## Ga₂CaAs₂ (P6₃/mmc, no. 194), temp. 600 K
DFT-r2SCAN results
lattice thermal conductivity along the a axis within a single 100 nm grain: 3.0 W/m·K
κ_L ∥ b (within one 100 nm grain): 3.0 W/m·K
c-axis lattice thermal conductivity of a single 100 nm grain: 2.1 W/m·K

## ScY₂K₃S₆ (C2/m, no. 12), temp. 300 K
r²SCAN+rVV10 results
lattice thermal conductivity along the a axis within a single 100 nm grain: 3.5 W/m·K
κ_L ∥ b (within one 100 nm grain): 3.3 W/m·K
c-axis lattice thermal conductivity of a single 100 nm grain: 2.1 W/m·K

## CrMg₂SrN₄ (Pmn2₁, no. 31), temp. 600 K
DFT-r2SCAN results
lattice thermal conductivity along the a axis within a single 100 nm grain: 3.3 W/m·K
κ_L ∥ b (within one 100 nm grain): 2.0 W/m·K
c-axis lattice thermal conductivity of a single 100 nm grain: 2.7 W/m·K

## BaP4Te2 (Pnma), at 300 K
r²SCAN+rVV10 results
lattice thermal conductivity along the a axis within a single 100 nm grain: 0.75 W/m·K
κ_L ∥ b (within one 100 nm grain): 4.1 W/m·K
c-axis lattice thermal conductivity of a single 100 nm grain: 0.72 W/m·K

## SnZnCu₂Se₃S (Cm, no. 8), temp. 300 K
DFT-r2SCAN results
lattice thermal conductivity along the a axis within a single 100 nm grain: 2.9 W/m·K
κ_L ∥ b (within one 100 nm grain): 2.9 W/m·K
c-axis lattice thermal conductivity of a single 100 nm grain: 2.4 W/m·K

## La₂BaS₄ (Pnma, no. 62), temp. 300 K
r²SCAN+rVV10 results
lattice thermal conductivity along the a axis within a single 100 nm grain: 1.2 W/m·K
κ_L ∥ b (within one 100 nm grain): 2.1 W/m·K
c-axis lattice thermal conductivity of a single 100 nm grain: 1.2 W/m·K

## MnPrGeO₅ (P1̄, no. 2), temp. 600 K
r²SCAN+U results
lattice thermal conductivity along the a axis within a single 100 nm grain: 2.0 W/m·K
κ_L ∥ b (within one 100 nm grain): 2.3 W/m·K
c-axis lattice thermal conductivity of a single 100 nm grain: 2.5 W/m·K

## chalcopyrite ZnGeSb₂, temp. 300 K
r²SCAN+rVV10 results
lattice thermal conductivity along the a axis within a single 100 nm grain: 6.6 W/m·K
κ_L ∥ b (within one 100 nm grain): 6.6 W/m·K
c-axis lattice thermal conductivity of a single 100 nm grain: 5.8 W/m·K

## Rh₂Sr₃O₆ (R3̄c, no. 167), temp. 600 K
DFT-r2SCAN results
lattice thermal conductivity along the a axis within a single 100 nm grain: 1.8 W/m·K
κ_L ∥ b (within one 100 nm grain): 1.8 W/m·K
c-axis lattice thermal conductivity of a single 100 nm grain: 3.4 W/m·K

## BaIn2Te2Se2 (Cccm), at 300 K
r²SCAN+rVV10 results
lattice thermal conductivity along the a axis within a single 100 nm grain: 1.4 W/m·K
κ_L ∥ b (within one 100 nm grain): 0.89 W/m·K
c-axis lattice thermal conductivity of a single 100 nm grain: 0.73 W/m·K

## Au₂CuF₈ (P2₁/c, no. 14), temp. 300 K
DFT-r2SCAN results
lattice thermal conductivity along the a axis within a single 100 nm grain: 2.6 W/m·K
κ_L ∥ b (within one 100 nm grain): 1.4 W/m·K
c-axis lattice thermal conductivity of a single 100 nm grain: 1.6 W/m·K

## Ba₄TeSe₃ (Pmmm, no. 47), temp. 600 K
r²SCAN+rVV10 results
lattice thermal conductivity along the a axis within a single 100 nm grain: 1.8 W/m·K
κ_L ∥ b (within one 100 nm grain): 1.7 W/m·K
c-axis lattice thermal conductivity of a single 100 nm grain: 1.6 W/m·K

## α-PtNa₂O₃ (C2/c, no. 15), temp. 300 K
DFT-r2SCAN results
lattice thermal conductivity along the a axis within a single 100 nm grain: 9.1 W/m·K
κ_L ∥ b (within one 100 nm grain): 8.9 W/m·K
c-axis lattice thermal conductivity of a single 100 nm grain: 3.0 W/m·K

## Ba3TaAs3O (Pnma), at 600 K
r²SCAN+rVV10 results
lattice thermal conductivity along the a axis within a single 100 nm grain: 1.1 W/m·K
κ_L ∥ b (within one 100 nm grain): 0.98 W/m·K
c-axis lattice thermal conductivity of a single 100 nm grain: 0.55 W/m·K

## La3CdAlS7 (P63), at 300 K
DFT-r2SCAN results
lattice thermal conductivity along the a axis within a single 100 nm grain: 0.98 W/m·K
κ_L ∥ b (within one 100 nm grain): 0.98 W/m·K
c-axis lattice thermal conductivity of a single 100 nm grain: 1.5 W/m·K

## Mn2PS6 (P-31m), at 300 K
r²SCAN+rVV10 results
lattice thermal conductivity along the a axis within a single 100 nm grain: 27 W/m·K
κ_L ∥ b (within one 100 nm grain): 27 W/m·K
c-axis lattice thermal conductivity of a single 100 nm grain: 1.2 W/m·K